Simulation summary

Within r2SCAN+rVV10, AmCl6Cs2 [#139] is found to have a hole mass (in the ab plane) of 1.8 m_e and a hole mass (along c) of 3.6 m_e.
Al2CuF2O7Si2 [#62] was studied in r²SCAN, where its hole mass (along c) equals 28 m_e and its hole mass (along a) equals 40 m_e.
Within r²SCAN, CrNaP2S7 [#5] is found to have a hole mass (at 7° from [10−1]) of 3.1 m_e, a hole mass (at 10° from [101]) of 6.3 m_e and a hole mass (along b) of 6.4 m_e.
Within r2SCAN+rVV10, AgBr4NaSn [#74] is found to have a hole mass (along c) of 1.3 m_e, a hole mass (along a) of 2.9 m_e and a hole mass (along b) of 3.0 m_e.
N3PZn2 [#36] was studied in r²SCAN, where its hole mass (along a) equals 0.65 m_e, its hole mass (along b) equals 0.78 m_e and its hole mass (along c) equals 2.0 m_e.
Br4CuKRb [#11] was studied in r2SCAN+rVV10, where its hole mass (at 6° from the normal to the bc plane) equals 12 m_e, its hole mass (at 6° from c) equals 18 m_e and its hole mass (along b) equals 46 m_e.
Within r²SCAN, AgLi5S3 [#15] is found to have a hole mass (along c) of 0.40 m_e, a hole mass (along b) of 1.4 m_e and a hole mass (normal to the bc plane) of 13 m_e.
Li2O4PuRb2 [#12] was studied in r²SCAN, where its hole mass (at 6° from a) equals 11 m_e.